{"compound": "Li2EuGeS4", "space_group": "I-42m", "system": "at 300 K", "method": "r²SCAN", "cubic force at classical thermal amplitudes (% of harmonic)": 19, "percentage contribution of four-phonon processes to the scattering of heat-carrying phonons": 7, "percentage of lattice thermal conductivity from wave-like tunnelling": 6}
{"compound": "barium hafnium zirconium oxide (Ba₃Hf₂ZrO₉)", "space_group": "P3̄m1", "system": "at 600 K", "method": "r²SCAN", "cubic force at classical thermal amplitudes (% of harmonic)": 19, "percentage contribution of four-phonon processes to the scattering of heat-carrying phonons": 26, "percentage of lattice thermal conductivity from wave-like tunnelling": 25}
{"compound": "molybdenum nitride (MoN₂)", "space_group": "P6₃/mmc", "system": "at 300 K", "method": "r²SCAN", "cubic force at classical thermal amplitudes (% of harmonic)": 10, "percentage contribution of four-phonon processes to the scattering of heat-carrying phonons": 1, "percentage of lattice thermal conductivity from wave-like tunnelling": 0.00}
{"compound": "Cu2MoS4", "space_group": "P-42m", "system": "at 600 K", "method": "r²SCAN+rVV10", "cubic force at classical thermal amplitudes (% of harmonic)": 24, "percentage contribution of four-phonon processes to the scattering of heat-carrying phonons": 17, "percentage of lattice thermal conductivity from wave-like tunnelling": 5}
{"compound": "MgMnB2O5", "space_group": "P-1", "system": "at 300 K", "method": "r²SCAN+U", "cubic force at classical thermal amplitudes (% of harmonic)": 13, "percentage contribution of four-phonon processes to the scattering of heat-carrying phonons": 10, "percentage of lattice thermal conductivity from wave-like tunnelling": 9}
{"compound": "gamma-Y₂Si₂O₇", "system": "at 300 K", "method": "r²SCAN", "cubic force at classical thermal amplitudes (% of harmonic)": 13, "percentage contribution of four-phonon processes to the scattering of heat-carrying phonons": 13, "percentage of lattice thermal conductivity from wave-like tunnelling": 7}
{"compound": "potassium lithium manganese oxide (KLiMnO₂)", "space_group": "C2/m", "system": "at 300 K", "method": "r²SCAN+U", "cubic force at classical thermal amplitudes (% of harmonic)": 24, "percentage contribution of four-phonon processes to the scattering of heat-carrying phonons": 18, "percentage of lattice thermal conductivity from wave-like tunnelling": 11}
{"compound": "strontium calcium sulfide (SrCa₂S₃)", "space_group": "P3̄m1", "system": "at 600 K", "method": "r²SCAN", "cubic force at classical thermal amplitudes (% of harmonic)": 25, "percentage contribution of four-phonon processes to the scattering of heat-carrying phonons": 18, "percentage of lattice thermal conductivity from wave-like tunnelling": 5}